First-principles data

At the r2SCAN level, tetragonal La2PtCuAs2O2 in #115 shows an atomic volume of 18.4 A^3/atom.

According to r2SCAN, tetragonal B2AsP in #112 has an a-axis lattice thermal conductivity at 300 K (r2SCAN, phonon BTE) of 274.48 W/m-K, a κ_lat,b (300 K, BTE, r2SCAN) of 274.48 W/m-K, a lattice contribution to the c-axis thermal conductivity at 300 K from Boltzmann transport theory at the r2SCAN level of 264.13 W/m-K, a Λ_50 at 300 K (phonon BTE, r2SCAN) of 831.8 nm, an isotope-pure κ_ph at T = 300 K, averaged over directions (BTE, r2SCAN) of 281.83 W/m-K and a four-phonon scattering rate of heat-carrying phonons normalized to their total rate at 300 K (Boltzmann equation, r2SCAN functional) of 3.5 %.

According to rSCAN, tetragonal LaNiCuSi2 in #129 has a mean density of states in a window of roughly ±0.2 eV centred on E_F of 0.368 states/eV per atom.

At the r2SCAN level, orthorhombic Nb2Co3Ru3 in #47 shows a bulk modulus of 218 GPa.

According to r2SCAN+rVV10, monoclinic C5H9NO in #14 has a m_h* (16° from a*) of 2.1 mₑ, an effective hole mass parallel to b of 12 mₑ and an effective hole mass along a direction tilted 16° from the c axis of 17 mₑ.

According to r2SCAN+rVV10, triclinic ZnGaAlTeSe3 in #1 has a mass-specific isochoric heat capacity at 298 K of 0.309 J g⁻¹ K⁻¹.

At the HSE06 level, tetragonal Fr2CrI4 in #139 shows a calculated spin-resolved band gap (one channel) of 4.43 eV.

At the r2SCAN+U level, rhombohedral K2Mn(CO3)2 in #166 shows a shear modulus G of 22.3 GPa, an E of 59.6 GPa, a Poisson coefficient of 0.34, a calculated density of 3.04 g/cm³, a K of 53.3 GPa and a universal anisotropy factor A_U of 4.3.